Calculated properties

Within HSE06, as a correction to r2SCAN+rVV10, a (0001)-oriented InNHCl surface (space group P-3m1, no. 164) is found to have a surface ionisation energy by HSE06 of 8.04 eV and a surface electron affinity by HSE06 at the most stable face of 4.85 eV.
The (010) surface of CaAl2O4 (space group P21/m) was studied in HSE06, as a correction to r2SCAN+rVV10 (remark: about 0.4 eV more on a face of like energy), where its surface ionisation energy by HSE06 equals 6.31 eV and its surface electron affinity by HSE06 equals -0.66 eV.
Within HSE06, as a correction to r2SCAN+rVV10, the (001) surface of AcRhO3 (space group Pnma) (remark: about 1.1 eV less on a face of like energy) is found to have a surface ionisation energy by HSE06 of 5.29 eV and a surface electron affinity by HSE06 at the most stable face of 3.37 eV.